Calculated properties

[DFT (PBE)] YCu2O4 (space group C2/c): density = 5.94 g/cm³, energy above competing phases = -32 meV/atom, cohesive energy = 5.05 eV/atom, states at Fermi level = 0.12 per eV per atom
[r2SCAN meta-GGA] LuHfHO3 (space group R3m): density = 10.06 g/cm³, energy above competing phases = 66 meV/atom
[r2SCAN meta-GGA] Co4AlP3 (space group Pc): density = 6.43 g/cm³, energy above competing phases = 32 meV/atom, cohesive energy = 4.58 eV/atom, states at Fermi level = 0.21 per eV per atom
[r2SCAN+D4] HgH2 (space group Cmc21): density = 6.90 g/cm³, energy above competing phases = 318 meV/atom
[r2SCAN+rVV10] Mg2CdAs2 (space group P-3m1): density = 4.74 g/cm³, energy above competing phases = 59 meV/atom, cohesive energy = 2.73 eV/atom
[DFT (PBE)] LaBS3 (space group Pna21): density = 3.81 g/cm³, energy above competing phases = -26 meV/atom, cohesive energy = 5.28 eV/atom
[r2SCAN meta-GGA] ScMnNi4 (space group F-43m): density = 7.30 g/cm³, energy above competing phases = -14 meV/atom, cohesive energy = 4.68 eV/atom, states at Fermi level = 0.84 per eV per atom
[r2SCAN+rVV10] Ti2HgB2F2 (space group P-3m1): density = 6.73 g/cm³, cohesive energy = 5.36 eV/atom, states at Fermi level = 0.29 per eV per atom
[r2SCAN+U] double perovskite Sr2CrSbO6 (space group I4/m): density = 6.04 g/cm³
[r2SCAN meta-GGA] Ti2Mn2SiC3 (space group P63/mmc): density = 5.40 g/cm³, cohesive energy = 5.95 eV/atom, states at Fermi level = 0.307 per eV per atom
[r2SCAN meta-GGA] CaNi3Pd2 (space group P6/mmm): density = 7.79 g/cm³, energy above competing phases = 150 meV/atom, cohesive energy = 4.25 eV/atom, states at Fermi level = 0.75 per eV per atom
[r2SCAN+rVV10] BiSeI (space group Pmmn): density = 6.39 g/cm³, energy above competing phases = 45 meV/atom, cohesive energy = 2.68 eV/atom; vs experimental value: BiSeI (Pnma): density = 7.16 g/cm³ (298 K, X-ray)
[r2SCAN+D4] ThTeF2 (space group Pmmn): density = 8.53 g/cm³, energy above competing phases = 24 meV/atom
[r2SCAN+U+rVV10] Cr2TaO6 (space group Pna21): density = 6.82 g/cm³, energy above competing phases = 6 meV/atom
[r2SCAN+rVV10] BaSc2ZrSe6 (space group P312): density = 4.38 g/cm³, energy above competing phases = 32 meV/atom, cohesive energy = 5.22 eV/atom
[r2SCAN meta-GGA] NaNiCuP2 (space group I-4m2): density = 4.87 g/cm³, energy above competing phases = 25 meV/atom, cohesive energy = 3.73 eV/atom, states at Fermi level = 0.39 per eV per atom
[r2SCAN meta-GGA] BaRh6P4 (space group P-6m2): density = 8.95 g/cm³, energy above competing phases = 196 meV/atom, cohesive energy = 5.15 eV/atom, states at Fermi level = 0.48 per eV per atom
[r2SCAN+U] NaCrTcO4 (space group P1): density = 4.60 g/cm³, energy above competing phases = 15 meV/atom
[r2SCAN+rVV10] β-CdUO4: density = 8.15 g/cm³, energy above competing phases = 5 meV/atom, cohesive energy = 5.80 eV/atom
[r2SCAN+rVV10] MgV4S5 (space group P-1): density = 3.96 g/cm³, energy above competing phases = 109 meV/atom, cohesive energy = 4.99 eV/atom
[r2SCAN+rVV10] ordered Hf0.5Ti0.5O2 (space group P2/c): density = 7.74 g/cm³, energy above competing phases = 8 meV/atom, cohesive energy = 7.45 eV/atom; vs experimental value: Hf0.5Ti0.5O2 (Pbcn): density = 7.21 g/cm³
[r2SCAN meta-GGA] Sr2As2O3Se2 (space group C2): density = 4.66 g/cm³, energy above competing phases = 69 meV/atom, cohesive energy = 4.33 eV/atom
[r2SCAN meta-GGA] NbRhAs (space group Pnma): density = 9.73 g/cm³, energy above competing phases = 19 meV/atom, cohesive energy = 5.58 eV/atom, states at Fermi level = 0.61 per eV per atom
[r2SCAN+U] CuMnWCl6 (space group P3): density = 4.00 g/cm³
[r2SCAN meta-GGA] Li3CuCr8Se16 (space group P-4m2): density = 5.09 g/cm³, energy above competing phases = 24 meV/atom, cohesive energy = 3.60 eV/atom, states at Fermi level = 0.34 per eV per atom
[r2SCAN+rVV10] Li3AuO3 (space group P42/mnm): density = 6.05 g/cm³, energy above competing phases = -21 meV/atom, cohesive energy = 3.98 eV/atom; vs experimental value: density = 5.93 g/cm³ (powder, from unit cell)
[DFT (PBE)] Ho3Tl2 (space group P4/mbm): density = 10.43 g/cm³, energy above competing phases = 54 meV/atom, states at Fermi level = 0.92 per eV per atom
[r2SCAN meta-GGA] K2ZnGeS4 (space group I-4): density = 2.84 g/cm³, energy above competing phases = 25 meV/atom, cohesive energy = 3.41 eV/atom
[r2SCAN meta-GGA] Hg10Te9 (space group R3m): density = 7.77 g/cm³, energy above competing phases = 48 meV/atom, cohesive energy = 1.46 eV/atom, states at Fermi level = 0.116 per eV per atom
[r2SCAN meta-GGA] CaCO3 (space group P6322): density = 2.68 g/cm³, energy above competing phases = 12 meV/atom, cohesive energy = 6.07 eV/atom; vs experimental value: CaCO3 (R-3c): cohesive energy = 2849.3 kJ/mol, or 5.9062 eV per atom (298 K, enthalpy of atomisation at 298.15 K); CaCO3 (vaterite): density = 2.65 g/cm³
[r2SCAN meta-GGA] ordered CuAs1.5P0.5 (space group P-1): density = 5.74 g/cm³, cohesive energy = 3.32 eV/atom
[r2SCAN meta-GGA] CeCd (space group P4/mmm): density = 7.16 g/cm³, energy above competing phases = 11 meV/atom, cohesive energy = 2.78 eV/atom